According to r2SCAN, monoclinic SrPt(SO4)2 [#12] (remark: elastically unstable) has a second-order elastic constant C11 of 33.0 GPa, a second-order elastic constant C12 of 20.9 GPa, a second-order elastic constant C13 of 19.1 GPa, a second-order elastic constant C22 of 178 GPa, a second-order elastic constant C23 of 53.5 GPa and a second-order elastic constant C33 of 59.7 GPa.

According to r2SCAN+rVV10, monoclinic Sr2CaAl2As4 [#12] has a second-order elastic constant C11 of 91.7 GPa, a second-order elastic constant C12 of 21.9 GPa, a second-order elastic constant C13 of 22.0 GPa, a second-order elastic constant C22 of 119 GPa, a second-order elastic constant C23 of 26.2 GPa and a second-order elastic constant C33 of 99.6 GPa.